## SrPt2B2C (space group I4/mmm)
DFT-r2SCAN results
mass per unit volume: 10.52 g/cc
E_hull (compound itself excluded from the hull): 39 meV per atom
cohesive energy (E_coh): 6.09 eV/atom
density of states at the Fermi level: 0.13 per eV per atom

## La2AgSi2 (space group P4/mbm)
DFT-r2SCAN results
real part of the dielectric constant at a wavelength of 633 nm: 7.6
imaginary part of the dielectric constant at a wavelength of 633 nm: 17

## C28H30O2S2 (space group P-1), at a pressure of 2 GPa
DD-RSH-CAM results
theoretical minimum direct band gap: 2.382 eV

## AgCuIn2S8Sn2 (space group Imm2), n-type carriers
r²SCAN with spin–orbit coupling results
remark: The undoped crystal's own electrons and holes change the coefficient by 10 μV/K or more up to 10¹⁸ per cm³ at 900 K, and the second set's often at heavier doping and lower temperature too. Those values hang on the gap, and on giving electrons and holes the same relaxation time. r2SCAN usually makes a gap too narrow. HSE06 gives these bands a gap of 1.38 eV
thermoelectric power (TEP) at 900 K with doping of 1e+18 per cubic centimetre: -363 μV K⁻¹
thermoelectric power (TEP) at 900 K with doping of 1e+19 per cubic centimetre: -332 μV K⁻¹
thermoelectric power (TEP) at 900 K with doping of 1e+20 per cubic centimetre: -191 μV K⁻¹

## Li2S3Sn (space group Cc)
DFT-r2SCAN results
bulk elastic modulus: 33 GPa

## monazite-type AsLaO4 (space group P2_1/c), (001) slab, top layer O, then 2 O, from the bulk band edges
DFT-HSE06 results
E_vac − E_VBM: 8.74 eV

## Chevrel-phase Mo6Se8Sn
DFT-r2SCAN results
CIELAB lightness: 70
CIE a*: 2
CIELAB b*: -3
C*_ab: 3

## CaGe2NiPt (space group I-4m2)
DFT-r2SCAN results
bulk elastic modulus: 101 GPa

## CaCrMnP2 (space group I-4m2)
TM results
near-Fermi-level density of states (DOS, window half-width ≈ 0.2 eV): 0.428 states/eV per atom
spin polarisation near the Fermi level: 13.70 %
largest local magnetic moment (spin contribution): 1.928 μB

## Ca2AuZn2As3 (space group P63/mmc)
DFT-r2SCAN results
real part of the dielectric constant at a wavelength of 633 nm: 16
imaginary part of the dielectric constant at a wavelength of 633 nm: 2.9

## CaGa2SnO6 (space group R-3), electrons
r²SCAN with spin–orbit coupling results
maximum power factor per unit relaxation time (PF/τ) at room temperature: 2.5 ×10¹⁰ W/(m K² s)
maximum power factor per unit relaxation time (PF/τ) at 600 K: 7.0 ×10¹⁰ W/(m K² s)
maximum power factor per unit relaxation time (PF/τ) at 900 K: 13 ×10¹⁰ W/(m K² s)

## FFe7Mg3Ni2O15 (space group R3m)
DFT-HSE06 results
theoretical smallest direct gap: 2.65 eV